* Ag2GeSn (#123): MACE-MPA-0 (machine-learned potential) lowest zone-center optical phonon frequency (negative if imaginary) 45.01 cm-1
* La6As2Se3S (#5): PET-OMat-S (machine-learned potential) lowest zone-center optical phonon frequency (negative if imaginary) 72.94 cm-1
* Zr3N2 (zirconium nitride) (#166): DFT-r2SCAN orbital-resolved DOS at E_F for Zr 4d (eV⁻¹ per Zr atom) 0.51, orbital-resolved DOS at E_F for N 2p (eV⁻¹ per N atom) 0.10
* YTiGe (yttrium titanium germanide) (#139), neutral germanium monovacancy (VGe), 30-atom host supercell: PBEsol+DMFT largest screened d-shell local moment in the paramagnetic phase 0.609 μ_B, maximum instantaneous local moment of a d shell 1.736 μ_B
* Pb2Mn2CrO9 (P-1): DFT-HSE06 theoretical E_g 2.68 eV
* Ba2MnZnO2SeS (#156), ferromagnetic: GW (G0W0 from r2SCAN) theoretical E_g 1.94 eV
* Pnma SrNbO3(100) on R-3m CdCN2(11-20): r2SCAN+rVV10 (remark: this method failed a lab check: work of separation) W_sep 1.43 J/m^2
* Ca2YbSbBr3 (#123): r2SCAN+rVV10 shifted to the HSE06 gap zero-frequency electronic refractive index 2.23, high-frequency dielectric constant ε_∞ 4.99, index of refraction at 589 nm 2.45, long-wavelength Δn 0.149, optical birefringence at 589 nm 0.276, direct absorption onset at α = 1 μm⁻¹ 1.85 eV
* NaBaBi (P-62m), at 300 K: r2SCAN+rVV10 median mean free path of heat-carrying phonons 25 nm, thermal-conductivity-weighted median phonon group velocity 1.5 km s⁻¹, thermal-conductivity-weighted median phonon lifetime 19 ps
* Sr2NiPt (Amm2): DFT-r2SCAN unscreened Drude plasma energy 2.74 eV, minimum unscreened ħω_p over polarizations 2.07 eV, energy of the lowest plasmon mode 7.41 eV, solar absorptance at zero transmittance 53 %, T_vis of a 10 nm film 37 %, spectral width of the indefinite-permittivity range 0.00 eV
* Mg3VH7 (magnesium vanadium hydride) (#194): DFT-r2SCAN local magnetic moment on V 1.13 μ_B
* Mn2C (I4/mcm): MS-PBEl total magnetic moment per atom 0.71 μ_B/atom
* Gd3InN (gadolinium indium nitride) (#221), (1 1 0) facet: DFT-r2SCAN E_surf 1.24 J/m^2
* Ba8Ag (I4/mmm): DFT-r2SCAN density of electronic states at ε_F 0.75 per eV per atom
* LiNbO3-type NiTiO3: r2SCAN+U and HSE06 C11 335 GPa, C12 148 GPa, C13 134 GPa, C33 296 GPa, C44 77.2 GPa, C14 8.9 GPa
* TaPtS2Se2 (Pm): rVV10+SOC N(E) within ~0.2 eV of E_F 0.521 states/eV per atom
* BiCrO4F (#12): DFT-r2SCAN C46 -0.7 GPa
* Cs2Ta2TeSSe4 (#1): DFT-r2SCAN lowest zone-center optical phonon frequency (negative if imaginary) 23.38 cm-1
* Ba3AlSb3 (barium aluminum antimonide) (#64): DFT-HSE06 theoretical direct gap E_g^dir 0.98 eV, theoretical SOC-corrected band gap 0.80 eV
* 10H-SiC (#156), boron replacing silicon (BSi), 1b site (1/3, 2/3, 0.1), under the growth conditions most favorable for the defect: r2SCAN with HSE06 band edges formation energy in the +1 charge state with the Fermi level at the valence band maximum 2.87 eV, formation energy in the 0 charge state with the Fermi level at the valence band maximum 2.30 eV, formation energy in the -1 charge state with the Fermi level at the valence band maximum 2.94 eV
* Hf2TiSi2 (hafnium titanium silicide) (#127): DFT-r2SCAN (remark: metallic, and in good metals electrons carry most of the heat) B/G ratio 1.41, longitudinal acoustic velocity 5.75 km s⁻¹, speed of sound (transverse waves) 3.47 km s⁻¹, average elastic wave velocity v_m 3.84 km s⁻¹, θ_D 443 K, minimum lattice thermal conductivity 1.1 W m⁻¹ K⁻¹
* MnCu4Au3 intermetallic (#51): DFT-r2SCAN size of the spin moment per manganese atom with spin-orbit interaction included 4.10 μ_B
* barium monoferrite (BaFe2S4): DFT-r2SCAN pressure coefficient of the highest-frequency mode 7.7 cm-1/GPa, γ_i of the highest-frequency mode 0.59, lowest mode gamma of vibrations at 50 cm-1 or higher 0.0, K 31 GPa
* NbMo2Si6 (niobium molybdenum silicide) (#21), (001)-plane biaxial strain: +1%: DFT-r2SCAN maximum first-shell bond length around niobium 2.748 Å, lattice strain perpendicular to the (001) planes -0.442 %
* C18H20N4 (#2): r2SCAN+rVV10 formation energy -0.02 eV per atom
* Rb3BaAc2O6 (rubidium barium actinium oxide) (#12): DFT-r2SCAN formation energy -2.43 eV per atom
* Cs3U2Ge2O11 (#14): r2SCAN+U shifted to the HSE06 gap zero-frequency electronic refractive index 1.78, high-frequency dielectric constant ε_∞ 3.15, index of refraction at 589 nm 1.80, long-wavelength Δn 0.039, optical birefringence at 589 nm 0.046, V-number 38
* La2Ni3Ga2 intermetallic (#63): DFT-r2SCAN volume-normalised absorption cross-section of a small spherical particle in water over 400–700 nm 15 μm²/μm³, volume-normalised absorption cross-section of a small spherical particle in water over 700–1350 nm 4.9 μm²/μm³
* Sr3Pd3Al8 (Immm): DFT-r2SCAN Re ε_r at 633 nm wavelength -5.5, imaginary part of the relative permittivity at 633 nm 19
* La2W2O9 (P-1): mTASK theoretical widest gap in the density of states around E_F 4.265 eV, theoretical energy separation between the highest filled and lowest empty states 4.265 eV
* Zr4Co4Si7 (zirconium cobalt silicide) (#139): DFT-r2SCAN bulk modulus 188 GPa
* InSb2Se3 (#164): r2SCAN+rVV10 (remark: without spin-orbit coupling) theoretical E_g 0.00 eV